First-principles data

Crystal & Symmetry & Method & Spin polarization near E$_F$ [%] & Maximum site-projected spin moment [μB] \\
\hline
Mg4CuO5 & Immm & PBEsol & -61.80 & 0.553 \\